DFT results

| Formula | Space group | Functional | Remark | Result |
|---|---|---|---|---|
| monoclinic Cd3HgSn4S4 | Cm, #8 | HSE | - | unit cell volume 620.1 Å³; number of formula units Z 2; volume per atom 25.84 Å³ |
| monoclinic Y4FeAs4O | Cm, #8 | r2SCAN+rVV10 | - | volume of the conventional unit cell (Z = 24) 5100 Å³; volume per atom 21.25 Å³ |
| trigonal Ge3Si2C3 | P3m1, #156 | GGA-PBE | - | unit-cell volume (8 atoms) 110.9 Å³ |
| alpha-RbN3 | I4/mcm | r²SCAN | - | conventional cell volume (16 atoms) 298.2 Å³ |
| orthorhombic LaMg | Imma, #74 | GGA-PBEsol | - | cell volume 233.9 Å³; number of formula units Z 4; volume per atom 29.23 Å³ |
| monoclinic Bi4Sb4S6TeSe5 | Pm, #6 | r2SCAN+D3(BJ) | - | volume of the conventional unit cell 540.4 Å³; number of formula units Z 1 |
| rhombohedral NaBiTe2 | R-3m, #166 | GGA-PBEsol | doubtful: it relaxed to a cell whose proportions differ from the given one's by over 8% | conventional cell volume (hexagonal axes) 384.5 Å³; number of formula units Z 3 |
| hexagonal Sc3Rh2In3 | P-62m, #189 | r2SCAN+SOC | - | unit cell volume (8 atoms) 157.5 Å³ |
| SrMg4 | I4/m | MACE-MPA-0 (machine-learned potential) | - | volume of the unit cell (10 atoms) 279.7 Å³ |
| α-ZrSi | - | PET-OMAD-S (machine-learned potential) | - | cell volume (8 atoms) 138.3 Å³ |
| orthorhombic perovskite LaGaO3 | - | r2SCAN+D4 | - | conventional cell volume (20 atoms) 234.6 Å³ |
| monoclinic TiS3 | P2_1/m, #11 | r2SCAN+D3(BJ) | - | conventional cell volume 147.3 Å³; number of formula units Z 2; volume per atom 18.41 Å³ |
| monoclinic SnVF4 | C2/c, #15 | r2SCAN+U+rVV10 | - | unit-cell volume (24 atoms) 321.8 Å³ |
| cubic Ca3NiN | Pm-3m, #221 | r²SCAN | - | unit cell volume 109.0 Å³; number of formula units Z 1 |
| In4NSbAs2 | Pm | vdW-DF-cx | - | unit cell volume 213.1 Å³; number of formula units Z 1 |
| rhombohedral Eu2AsI | R-3m, #166 | r²SCAN | - | volume of the conventional unit cell (hexagonal axes) 400.0 Å³; number of formula units Z 3; volume per atom 33.33 Å³ |
| In3AlN4 | Cm | PET-OMAD-S (machine-learned potential) | - | conventional cell volume 226.1 Å³; number of formula units Z 2 |
| tetragonal PdIn2F5 | P4/mmm, #123 | PET-OMat-S (machine-learned potential) | - | cell volume V (8 atoms) 159.9 Å³ |
| rhombohedral As2SeTe2 | R-3m, #166 | PET-OMAD-S+D3(BJ) (machine-learned potential) | - | unit cell volume (hexagonal axes) 361.4 Å³; number of formula units Z 3; volume per atom 24.10 Å³ |
| B2 WMo | Pm-3m, #221 | GGA-PBEsol | - | unit-cell volume 31.07 Å³; number of formula units Z 1 |
| Li2MgZrO4 | Imm2 | r²SCAN | - | volume of the conventional unit cell (Z = 2) 159.0 Å³ |
| monoclinic Cd3Zn3TeS3Se2 | Cm, #8 | r²SCAN | - | cell volume V (Z = 2) 597.5 Å³ |
| B1 ZnSe | - | MACE-MPA-0 (machine-learned potential) | - | cell volume V (Z = 4) 153.9 Å³ |
| monoclinic Zn2CrS4 | Cm, #8 | r2SCAN+rVV10 | - | cell volume V (154 atoms) 2886 Å³ |
| triclinic C4H6N4O3Se2 | P-1, #2 | r2SCAN+D3(BJ) | - | unit cell volume 421.2 Å³; number of formula units Z 2 |
| tetragonal Ir2RhPt | I4/mmm, #139 | GGA-PBE | - | unit cell volume 117.0 Å³; number of formula units Z 2; volume per atom 14.63 Å³ |
| triclinic CuWO4 | - | AM05 | - | unit cell volume 137.0 Å³; number of atoms in the cell 12 |
| triclinic Cd2FeRu(P2O7)2 | P-1, #2 | r2SCAN+D4 | - | conventional cell volume 515.7 Å³; number of atoms in the cell 44 |
| rhombohedral FrRb2Ag3As2 | R-3m, #166 | GGA-PBEsol | - | unit cell volume (hexagonal axes, Z = 3) 717.8 Å³; volume per atom 29.91 Å³ |
| monoclinic BaSrTeBr2 | P2/m, #10 | PBEsol+D3 | - | unit cell volume (Z = 2) 357.6 Å³ |
| HgZn3S4 | Amm2 | Stillinger-Weber (force field) | - | cell volume (16 atoms) 338.9 Å³ |
| rhombohedral ordered Sn0.2Ge0.8Se | R3m, #160 | r2SCAN+rVV10 | - | unit cell volume (hexagonal axes, 30 atoms) 714.3 Å³; volume per atom 23.81 Å³ |